SrS2 (C2/c), (010) surface, 4.5 Å film by DFT-HSE06 -> surface ionization energy 5.59 eV
C11H15CuCl2N2O2 (P1), pressure: 1 GPa by r2SCAN+D3(BJ) -> hole mass (harmonic mean over directions) 3.343 m_e